Calculated properties

Formula  System  Functional  Remark  Effective correlation energy U (charge -1) [eV]
a-Al–N–O (42.9 at.% Al, 14.3 at.% N and 42.9 at.% O)  Ga atom occupying an Al site (Ga$_{Al}$), site average  HSE06  this method failed its lab check in oxides; a learned potential made the glass  -1.69